DFT results

At the r2SCAN meta-GGA level, Al4Co3Pt (space group Im-3m, No. 229) shows a cell volume per atom of 12.3 Å³ per atom.